UCsO₃F (space group P2₁/m, no. 11), T = 300 K by DFT (r2SCAN) → 100 × F_cubic/F_harmonic at classical thermal displacements 16, percentage share of four-phonon interactions in the scattering of heat-conducting phonons 13, off-diagonal contribution to lattice thermal conductivity in percent 14
Cr₄AlAuS₈ (space group F4̄3m, no. 216), T = 300 K by DFT (r2SCAN) → 100 × F_cubic/F_harmonic at classical thermal displacements 17, percentage share of four-phonon interactions in the scattering of heat-conducting phonons 17, off-diagonal contribution to lattice thermal conductivity in percent 4
Sr2Cu2TeO6Br2 (space group P21/c), at 600 K by DFT (r2SCAN) → 100 × F_cubic/F_harmonic at classical thermal displacements 22, percentage share of four-phonon interactions in the scattering of heat-conducting phonons 17, off-diagonal contribution to lattice thermal conductivity in percent 41
DyNaS₂ (space group R3̄m, no. 166), T = 300 K by DFT (r2SCAN) → 100 × F_cubic/F_harmonic at classical thermal displacements 20, percentage share of four-phonon interactions in the scattering of heat-conducting phonons 10, off-diagonal contribution to lattice thermal conductivity in percent 2
SbO(PO4) (space group C2/c), at 600 K by DFT (r2SCAN) → 100 × F_cubic/F_harmonic at classical thermal displacements 18, percentage share of four-phonon interactions in the scattering of heat-conducting phonons 36, off-diagonal contribution to lattice thermal conductivity in percent 15
AlInZnTe₄ (space group I4̄, no. 82), T = 300 K by r2SCAN+rVV10 → 100 × F_cubic/F_harmonic at classical thermal displacements 19, percentage share of four-phonon interactions in the scattering of heat-conducting phonons 9, off-diagonal contribution to lattice thermal conductivity in percent 1
Ni3PdSi4 (space group P21/m), at 600 K by DFT (r2SCAN) → 100 × F_cubic/F_harmonic at classical thermal displacements 26, percentage share of four-phonon interactions in the scattering of heat-conducting phonons 6, off-diagonal contribution to lattice thermal conductivity in percent 11
GaCuBa₂S₄ (space group P2₁/m, no. 11), T = 300 K by DFT (r2SCAN) → 100 × F_cubic/F_harmonic at classical thermal displacements 23, percentage share of four-phonon interactions in the scattering of heat-conducting phonons 29, off-diagonal contribution to lattice thermal conductivity in percent 23